Calculated properties

When C2N2Te2 (P212121) is calculated with PET-OMAD-S+D3(BJ) (machine-learned potential), the cell volume V (Z = 4) is 515.3 Å³.